When Ga5As3Te3 [Pc, monoclinic] is calculated with HSE06 with spin-orbit coupling, the HSE06 band gap including spin-orbit coupling is 0.27 eV, the spin splitting at the top of the valence band with the HSE06 hybrid functional is 6 meV, the coefficient of the k-linear term in the valence-band-edge spin splitting calculated with HSE06 is 0.43 eV Å, the proportion of Rashba-type spin texture at the VB edge calculated with HSE06 is 77 %, the fraction of the valence-band-edge spin texture along a single axis (HSE06) is 72 % and the HSE06 overall share of valence-band-edge spins along a single axis is 51 %.